First-principles data

La<sub>2</sub>BeTiO<sub>6</sub> in R-3 was studied in r2SCAN, where its volume of the unit cell (hexagonal axes, 30 atoms) equals 331.2 Å³.
AlSc3O6 in R3 was studied in PBE, where its volume of the unit cell (hexagonal axes, 30 atoms) equals 331.2 Å³ and its volume per atom equals 11.04 Å³.
Within PBEsol, Cu<sub>2</sub>Au<sub>2</sub>In<sub>3</sub>Sn in Pmm2 is found to have a volume of the unit cell of 152.3 Å³ and a number of formula units Z of 1.
ε-In<sub>2</sub>S<sub>3</sub> was studied in revPBE+D3(BJ), where its volume of the unit cell (hexagonal axes) equals 657.8 Å³ and its number of atoms in the cell equals 30.
IrPtGe<sub>2</sub>Si<sub>2</sub> in R-3m was studied in r2SCAN, where its volume of the unit cell (hexagonal axes, Z = 3) equals 298.9 Å³ and its volume per atom equals 16.60 Å³.
Ti<sub>2</sub>CdSi in Imma was studied in PET-OMAD-S (machine-learned potential), where its volume of the unit cell equals 509.3 Å³ and its number of formula units Z equals 8.
Within PBE, rock-salt RbCl in Fm-3m is found to have a volume of the unit cell (Z = 4) of 300.3 Å³.
Within HSE06, Mg2ZnHgSe4 in Cm is found to have a volume of the unit cell of 419.6 Å³ and a number of formula units Z of 2.
Within PBEsol, AgGaSe<sub>2</sub> in P-4m2 is found to have a volume of the unit cell (4 atoms) of 97.25 Å³.
Within r2SCAN+rVV10, Cu<sub>3</sub>Ni<sub>3</sub>Cd<sub>2</sub> in Pmmm is found to have a volume of the unit cell (8 atoms) of 102.0 Å³.
BaBe<sub>4</sub>O<sub>5</sub> in Pmn2<sub>1</sub> was studied in r2SCAN, where its volume of the unit cell equals 225.4 Å³ and its number of atoms in the cell equals 20.
AgCuO<sub>2</sub> in C2/m was studied in r2SCAN, where its volume of the unit cell equals 96.08 Å³ and its number of formula units Z equals 2.
Ti<sub>3</sub>InC<sub>2</sub> MAX phase was studied in r2SCAN, where its volume of the unit cell equals 160.6 Å³ and its number of formula units Z equals 2.
Within SCAN, CuPt-ordered GaP<sub>0.5</sub>As<sub>0.5</sub> in R3m is found to have a volume of the unit cell (hexagonal axes, 12 atoms) of 257.4 Å³ and a volume per atom of 21.45 Å³.
Within HSE06, Sr<sub>3</sub>MgTa<sub>2</sub>O<sub>9</sub> in P-3m1 is found to have a volume of the unit cell (15 atoms) of 192.4 Å³.
Mo2GaC in P-6m2 was studied in PET-OMAD-S (machine-learned potential), where its volume of the unit cell equals 51.06 Å³ and its number of formula units Z equals 1.